First-principles data

C$_{12}$H$_{15}$BN$_2$ (P2$_1$/m, #11)
functional: r2SCAN+rVV10
splitting of the top two valence bands: 0.08 eV

Ni$_3$Sb (I4/mmm, #139)
functional: GGA-PBEsol
lowest optical-branch frequency at the BZ center (negative for an imaginary mode): 155.0 cm-1
phonon resistivity ρ$_{ph}$ perpendicular to c at T = 300 K: 15.09 uOhm cm
phonon resistivity ρ$_{ph}$ parallel to c at T = 300 K: 10.84 uOhm cm
electron-phonon coupling parameter: 0.263
electron mean free path at 300 K: 6.342 nm